DFT results

## CoCeSb2 (space group No. 129)
r2SCAN results
reflectance (450 nm): 43 %
reflectance (550 nm): 48 %
reflectance (633 nm): 56 %
reflectance (650 nm): 56 %

## InPd4Sr2Sb3 (space group No. 115)
r2SCAN results
reflectance (450 nm): 22 %
reflectance (550 nm): 58 %
reflectance (633 nm): 59 %
reflectance (650 nm): 59 %

## TaW7 (space group R-3m)
r2SCAN results
reflectance (450 nm): 52 %
reflectance (550 nm): 55 %
reflectance (633 nm): 57 %
reflectance (650 nm): 58 %

## SnRu2Mg (space group No. 225)
r2SCAN results
reflectance (450 nm): 45 %
reflectance (550 nm): 42 %
reflectance (633 nm): 32 %
reflectance (650 nm): 30 %